Computed values

r2SCAN+rVV10 predicts that Pb2PoI2 in R-3m has a band centre from the valence band top (filled shells, I 5p) of -2.04 eV.

r2SCAN+rVV10 predicts that tetragonal Bi₂O₂Te(101) with an orthorhombic Y₃Ge₄(001) overlayer (remark: this method failed a lab check: work of separation) has a work of separation of 1.25 J/m².

r²SCAN predicts that tetragonal Bi₂BrO₄Tb in #123 has a static dielectric constant of 24.3.

r2SCAN with spin–orbit coupling gives orthorhombic FeRh₆Ti₅ in #71 a spin magnetisation of 0.12 T.

r2SCAN with HSE06 band edges gives a Si vacancy (V_Si) in tetragonal Be₂GeP₄Si in #82 (at the allowed chemical potentials that minimize its formation energy) a formation energy with Fermi level at valence band top (charge +2) of 1.59 eV, a formation energy with Fermi level at valence band top (charge +1) of 1.70 eV, a formation energy with Fermi level at valence band top (charge 0) of 2.23 eV and a formation energy with Fermi level at valence band top (charge -1) of 4.53 eV.

r2SCAN+U predicts that LaCu3Ni4O12 in Im-3 has an elastic constant (C11) of 330 GPa, an elastic constant (C12) of 132 GPa and an elastic constant (C44) of 89.6 GPa.

r2SCAN+U gives Sr2FeAsO6 in Fm-3m (at 600 K) a frequency below which heat is carried in 100 nm grains (50%) of 123 cm-1 and a frequency below which heat is carried in 100 nm grains (90%) of 325 cm-1.

r²SCAN gives hexagonal Ge₃Hf₅ in #193 (T = 300 K) a median free path (heat carriers) of 64 nm, a median speed (heat carriers) of 2.4 km/s and a median lifetime (heat carriers) of 28 ps.

r²SCAN predicts that monoclinic BaPt₂Sn₂ in #12 has an electrons per atom (filled shells, Sn 5p) of 2.9 and a band centre from the Fermi level (filled shells, Sn 5p) of -3.09 eV.

GGA-PBEsol gives monoclinic Ba₂O₅Y₂ in #12 (-3% uniaxial strain parallel to [100]) a volume of 16.7 Å³ per atom.

r²SCAN gives Gd3ScO6 in Cmc21 a calculated band gap of 4.05 eV.

r²SCAN predicts that trigonal BaO₆PuRh in #163 has an electron density of states mass of 12 m_e, an effective density of conduction states at 300 K of 1e+21 per cm³, a distance to the next conduction band of its spin of 0.03 eV, a hole mass of 3.4 m_e, a hole density of states mass of 5.7 m_e and an effective density of valence states at 300 K of 3.4e+20 per cm³.

PET-MAD-S 1.6 (machine-learned potential) predicts that rhombohedral Ga₅P₄Sb in #160 (at 1.5 gigapascals) (remark: without LO-TO splitting) has a highest zone-center phonon of 391 cm⁻¹.

r2SCAN and r2SCAN+rVV10 gives 3R-MoSSe in #160 (remark: signs depend on the cell's orientation) an electrons' part of the Pockels coefficient (r33) of -3.17 pm/V, an electrons' part of the Pockels coefficient (r22) of 0.02 pm/V, an electrons' part of the Pockels coefficient (r13) of 0.02 pm/V and an electrons' part of the Pockels coefficient (r51) of 0.04 pm/V.

r²SCAN gives tetragonal NTeU in #129 a reflectance (450 nm) of 41 %, a reflectance (550 nm) of 44 %, a reflectance (633 nm) of 46 % and a reflectance (650 nm) of 46 %.

r2SCAN+rVV10 predicts that monoclinic In₅MgTe₈ in #5 has a mean Bader basin volume (Mg) of 7.8 Å³, a mean Bader basin volume (In) of 25.7 Å³ and a mean Bader basin volume (Te) of 46.0 Å³.

r²SCAN gives MgTiF6 in C2/m a mean electronic relative permittivity of 2.190 and a long-wavelength refractive index (mean over directions) of 1.480.

r²SCAN predicts that monoclinic B₂Ba₂ClHoO₆ in #11 has a hydrostatic bulk modulus of 72.2 GPa.

r2SCAN+rVV10 gives trigonal Cl₆CsKNp in #163 a magnetic moment of 0.33 μB per atom.

r²SCAN predicts that trigonal Ge₂In₂Sr in #164 has an elastic constant (C11) of 103 GPa, an elastic constant (C12) of 28.2 GPa, an elastic constant (C13) of 25.4 GPa, an elastic constant (C33) of 75.9 GPa, an elastic constant (C44) of 23.2 GPa and an elastic constant (C14) of 2.0 GPa.

HSE predicts that cubic MnO₆OsTl₂ in #225 has a calculated band gap of 0.16 eV.

HSE gives monoclinic AlBiIn₂Se₆ in #15 a calculated layer band gap of 2.36 eV.

r2SCAN+rVV10 predicts that tetragonal GaInTe₄Zn in #82 (T = 600 K) has a frequency below which heat is carried (50%) of 30 cm-1 and a frequency below which heat is carried (90%) of 62 cm-1.

r2SCAN+rVV10 gives triclinic Br₆Se₄Sr in #2 an electron density of states mass of 2.6 m_e, an effective density of conduction states at 300 K of 1.1e+20 per cm³, a distance to the next conduction band of 0.04 eV, a hole mass of 2.2 m_e, a hole density of states mass of 3.8 m_e and an effective density of valence states at 300 K of 1.8e+20 per cm³.